Q: What does r2SCAN+rVV10 give for TlAlAs$_2$O$_6$ [P2$_1$, no. 4]?
A: The conventional cell volume (Z = 2) is 369.0 Å³.

Task: estimate the r2SCAN meta-GGA result for TaNb3V4O20 [Pm].
Answer: conventional cell volume (28 atoms) 461.4 Å³

Task: estimate the r2SCAN meta-GGA result for BaLa$_2$Mo$_2$O$_3$N$_4$ [I4/mmm, no. 139].
Answer: volume of the conventional unit cell (Z = 2) 331.9 Å³

Q: What does DFT (PBEsol) give for Cd$_4$S$_3$Se [Cm, no. 8]?
A: The unit cell volume is 408.2 Å³ and the number of atoms in the cell is 16.

Q: What does MACE-MPA-0 (machine-learned potential) give for Mn3Au4In [I4/mmm] (remark: not the ground state)?
A: The conventional cell volume (16 atoms) is 280.4 Å³.

Q: What does r2SCAN+U give for MgMn5O8 [I-4m2]?
A: The volume of the unit cell is 311.6 Å³ and the number of formula units Z is 2.

Task: estimate the r2SCAN meta-GGA result for Nb$_4$O$_5$ [P4$_2$/nmc, no. 137].
Answer: conventional cell volume 213.5 Å³ and number of atoms in the cell 18

Task: estimate the rVV10 result for Ta2NbVN4 [Pmm2].
Answer: unit-cell volume 85.57 Å³ and number of formula units Z 1

Q: What does HSEsol give for ZnAs2 [P21/c]?
A: The cell volume (24 atoms) is 548.4 Å³.

Q: What does r2SCAN+U+rVV10 give for K$_2$MoBr$_4$ [P4/mmm, no. 123]?
A: The volume of the unit cell (Z = 2) is 472.9 Å³.

Task: estimate the HSEsol result for RbAuTe [Cmcm].
Answer: unit cell volume 453.5 Å³, number of formula units Z 4 and volume per atom 37.79 Å³

Task: estimate the r2SCAN meta-GGA result for adamite-type zinc hydroxyphosphate.
Answer: cell volume 398.9 Å³ and number of atoms in the cell 36

Q: What does MACE-MPA-0 (machine-learned potential) give for BaSc2HfO6 [P4/mmm]?
A: The unit cell volume (10 atoms) is 133.1 Å³.

Task: estimate the HSE06 hybrid DFT result for Ag2CaGe [Fm-3m].
Answer: conventional cell volume 322.6 Å³ and number of atoms in the cell 16

Q: What does r2SCAN meta-GGA give for CsAgHfTe$_3$ [Cmcm, no. 63]?
A: The unit cell volume is 814.8 Å³ and the number of formula units Z is 4.

Task: estimate the TM result for CuAl3 [Pm-3n].
Answer: unit cell volume 117.5 Å³ and number of formula units Z 2

Q: What does B3LYP give for TlCu$_{12}$Al$_{11}$Te$_{12}$S$_{12}$ [P1, no. 1]?
A: The volume of the conventional unit cell (Z = 1) is 1161 Å³.

Q: What does r2SCAN meta-GGA give for AlAsTe [Pca2$_1$, no. 29]?
A: The unit cell volume is 277.6 Å³ and the number of formula units Z is 4.

Task: estimate the DFT (PBEsol) result for ScGe$_3$O$_6$H$_3$ [R3m, no. 160].
Answer: unit cell volume (hexagonal axes) 523.6 Å³, number of atoms in the cell 39 and volume per atom 13.43 Å³

Task: estimate the r2SCAN meta-GGA result for mercury tungstate [C2/c, no. 15].
Answer: unit cell volume (24 atoms) 328.1 Å³

Task: estimate the DFT (PBEsol) result for ZnSnBi2 [I-42d].
Answer: conventional cell volume (16 atoms) 546.0 Å³

Task: estimate the MACE-MPA-0 (machine-learned potential) result for VRuGa [I4mm, no. 107].
Answer: volume of the unit cell (Z = 2) 82.19 Å³

Task: estimate the DFT (PBEsol) result for Au [Fm-3m].
Answer: unit cell volume (4 atoms) 68.09 Å³

Task: estimate the r2SCAN meta-GGA result for TiTa$_6$V$_{12}$WS$_{38}$ [P3, no. 143].
Answer: unit-cell volume (Z = 1) 1118 Å³